First-principles data

At the HSE06 hybrid DFT level, P in an interstitial position in α-silicon nitride (remark: further charges may be stable) shows a zero-phonon line energy E_ZPL for capture of a hole by the defect with charge -1 of 3.39 eV, an E_rel (h⁺ capture at q = -1) of 1.21 eV, a mean energy of the phonons coupled to hole capture by a centre of charge -1 of 65 meV, a S (Huang–Rhys, lower bound) for h⁺ capture at q = -1 of 18.6, a classical activation energy for non-radiative capture of a hole by the defect with charge -1 of 0.97 eV and an emission peak energy for radiative hole capture in charge state -1 of 2.17 eV.
At the r2SCAN+rVV10 with HSE06 band edges level, In on Bi's site in BiIn2GaS6 (space group P21/m) (remark: further charges may be stable) shows a zero-phonon line energy E_ZPL for capture of a hole by the defect with charge -1 of 1.98 eV, an E_rel (h⁺ capture at q = -1) of 0.45 eV, a mean energy of the phonons coupled to hole capture by a centre of charge -1 of 24 meV, a S (Huang–Rhys, lower bound) for h⁺ capture at q = -1 of 18.4, a classical activation energy for non-radiative capture of a hole by the defect with charge -1 of 1.31 eV and an emission peak energy for radiative hole capture in charge state -1 of 1.53 eV.
According to r2SCAN with HSE06 band edges, a Ce substitutional on Li in Ti₇LiCs₃O₁₆ (space group P1) (remark: further charges may be stable) has a zero-phonon line energy E_ZPL for capture of a hole by the defect with charge +2 of 3.00 eV, an E_rel (h⁺ capture at q = +2) of 0.75 eV, a mean energy of the phonons coupled to hole capture by a centre of charge +2 of 76 meV, a S (Huang–Rhys, lower bound) for h⁺ capture at q = +2 of 9.9 and an emission peak energy for radiative hole capture in charge state +2 of 2.25 eV.
At the r2SCAN with HSE06 band edges level, a missing Rb atom in Mo₂SmRbO₈ (space group Pbcn) (remark: further charges may be stable) shows an E_ZPL (electron capture, initial charge 0) of 3.85 eV, a relaxation energy for electron capture in charge state 0 of 1.39 eV, a mean phonon energy ħω for electron capture at q = 0 of 56 meV, a classical barrier for electron capture by multiphonon emission at a center of charge 0 of 1.09 eV, a luminescence band maximum for radiative capture of an electron by the defect with charge 0 of 2.46 eV and a photoluminescence linewidth at 300 K for recombination of a conduction-band electron with the defect in charge state 0 of 0.74 eV.
According to r2SCAN with HSE06 band edges, antisite P on the In sublattice in CuAu-type In₀.₅Ga₀.₅P has a zero-phonon line energy E_ZPL for capture of a hole by the defect with charge +1 of 0.91 eV, an E_rel (h⁺ capture at q = +1) of 0.29 eV, a mean energy of the phonons coupled to hole capture by a centre of charge +1 of 31 meV, a S (Huang–Rhys, lower bound) for h⁺ capture at q = +1 of 9.5, a classical activation energy for non-radiative capture of a hole by the defect with charge +1 of 0.32 eV and an emission peak energy for radiative hole capture in charge state +1 of 0.62 eV.
At the HSE06 hybrid DFT level, a F substitutional on O in tetragonal barium titanate (site multiplicity 1, Wyckoff letter b, coordinates 0.5, 0.5, 0.04) (remark: further charges may be stable; By its imaginary polar vibration the perfect crystal would distort at 0 K, and these numbers are for the undistorted form) shows a zero-phonon line energy E_ZPL for capture of a hole by the defect with charge 0 of 3.01 eV, an E_rel (h⁺ capture at q = 0) of 0.71 eV, a mean energy of the phonons coupled to hole capture by a centre of charge 0 of 85 meV, a S (Huang–Rhys, lower bound) for h⁺ capture at q = 0 of 8.4, a classical activation energy for non-radiative capture of a hole by the defect with charge 0 of 1.87 eV and an emission peak energy for radiative hole capture in charge state 0 of 2.30 eV.
At the r2SCAN with HSE06 band edges level, the Sb self-interstitial in SbP₅O₁₄ (space group Pnma) (remark: further charges may be stable) shows an E_ZPL (electron capture, initial charge +5) of 4.41 eV, a relaxation energy for electron capture in charge state +5 of 1.93 eV, a mean phonon energy ħω for electron capture at q = +5 of 80 meV, a classical barrier for electron capture by multiphonon emission at a center of charge +5 of 0.79 eV, a luminescence band maximum for radiative capture of an electron by the defect with charge +5 of 2.48 eV and a photoluminescence linewidth at 300 K for recombination of a conduction-band electron with the defect in charge state +5 of 0.97 eV.
According to r2SCAN with HSE06 band edges, a S substitutional on F in KBOF₂ (space group P2₁/c) (Wyck. 4e, frac. coords [0.09, 0.72, 0.37]) has an E_ZPL (electron capture, initial charge 0) of 4.26 eV, a relaxation energy for electron capture in charge state 0 of 1.37 eV, a mean phonon energy ħω for electron capture at q = 0 of 78 meV, a luminescence band maximum for radiative capture of an electron by the defect with charge 0 of 2.89 eV and a photoluminescence linewidth at 300 K for recombination of a conduction-band electron with the defect in charge state 0 of 0.81 eV.
According to r2SCAN with HSE06 band edges, a C substitutional on O in tricalcium tungstate (Ca₃WO₆) (space group R3̄) (at (0.03, 0.19, 0.4), Wyckoff 18f) (remark: further charges may be stable) has a zero-phonon line energy E_ZPL for capture of a hole by the defect with charge +1 of 2.78 eV, an E_rel (h⁺ capture at q = +1) of 1.29 eV, a mean energy of the phonons coupled to hole capture by a centre of charge +1 of 68 meV, a S (Huang–Rhys, lower bound) for h⁺ capture at q = +1 of 19.0 and an emission peak energy for radiative hole capture in charge state +1 of 1.49 eV.
At the r2SCAN with HSE06 band edges level, the Se self-interstitial in NaCl-type magnesium selenide shows an E_ZPL (electron capture, initial charge +1) of 1.74 eV, a relaxation energy for electron capture in charge state +1 of 0.47 eV, a luminescence band maximum for radiative capture of an electron by the defect with charge +1 of 1.27 eV and a photoluminescence linewidth at 300 K for recombination of a conduction-band electron with the defect in charge state +1 of 0.39 eV.
According to HSE06 hybrid DFT, the La self-interstitial in hexagonal lanthanum oxide has a zero-phonon line energy E_ZPL for capture of a hole by the defect with charge +2 of 4.04 eV and a mean energy of the phonons coupled to hole capture by a centre of charge +2 of 53 meV.
At the r2SCAN with HSE06 band edges level, a Li substitutional on Ca in TiCa₂O₄ (space group Pnma) (4a site at (0, 0, 0)) (remark: further charges may be stable) shows an E_ZPL (electron capture, initial charge 0) of 4.38 eV, a relaxation energy for electron capture in charge state 0 of 0.96 eV, a mean phonon energy ħω for electron capture at q = 0 of 66 meV, a Huang–Rhys factor (lower bound) for electron capture in the 0 charge state of 14.6, a classical barrier for electron capture by multiphonon emission at a center of charge 0 of 3.03 eV and a luminescence band maximum for radiative capture of an electron by the defect with charge 0 of 3.42 eV.
At the r2SCAN with HSE06 band edges level, H in an interstitial position in SnInCo₃S₂ (space group R3̄m) shows a zero-phonon line energy E_ZPL for capture of a hole by the defect with charge 0 of 0.41 eV, an E_rel (h⁺ capture at q = 0) of 0.07 eV, an emission peak energy for radiative hole capture in charge state 0 of 0.34 eV and a full width at half maximum of the emission band at 300 K for hole capture at charge 0 of 0.15 eV.
At the r2SCAN with HSE06 band edges level, a missing S atom in CuBi₂KS₄ (space group Cmc2₁) (4a site at (0, 0.43, 0.01)) (remark: further charges may be stable) shows a zero-phonon line energy E_ZPL for capture of a hole by the defect with charge 0 of 1.02 eV, an E_rel (h⁺ capture at q = 0) of 0.49 eV, a mean energy of the phonons coupled to hole capture by a centre of charge 0 of 10 meV, a S (Huang–Rhys, lower bound) for h⁺ capture at q = 0 of 47.1, a classical activation energy for non-radiative capture of a hole by the defect with charge 0 of 0.14 eV and an emission peak energy for radiative hole capture in charge state 0 of 0.53 eV.
At the r2SCAN with HSE06 band edges level, a F substitutional on O in hexagonal perovskite barium nickelate (remark: further charges may be stable) shows a zero-phonon line energy E_ZPL for capture of a hole by the defect with charge 0 of 1.78 eV, an E_rel (h⁺ capture at q = 0) of 0.88 eV, a mean energy of the phonons coupled to hole capture by a centre of charge 0 of 44 meV, a S (Huang–Rhys, lower bound) for h⁺ capture at q = 0 of 20.0, a classical activation energy for non-radiative capture of a hole by the defect with charge 0 of 0.23 eV and an emission peak energy for radiative hole capture in charge state 0 of 0.90 eV.
At the r2SCAN with HSE06 band edges level, a Tb substitutional on Cu in stannite copper zinc germanium sulfide (remark: further charges may be stable) shows an E_ZPL (electron capture, initial charge +1) of 0.88 eV and a classical barrier for electron capture by multiphonon emission at a center of charge +1 of 0.00 eV.